Calculations on rhombohedral GaAl5N5As (space group #146) with SG4 yield a volume of the conventional unit cell (hexagonal axes, Z = 3) of 435.9 Å³.
With vdW-DF-cx, we obtain for rhombohedral ScInN2 (space group #160) a cell volume V (hexagonal axes) of 181.3 Å³, a number of formula units Z of 3 and a volume per atom of 15.11 Å³.
Calculations on monoclinic Ni2Ge2TeSe (space group #4) with DFT (PBEsol) yield a unit cell volume of 204.4 Å³ and a number of atoms in the cell of 12.
With r2SCAN meta-GGA, we obtain for TmAg3Zn2 (space group C2221) a conventional cell volume (24 atoms) of 419.5 Å³.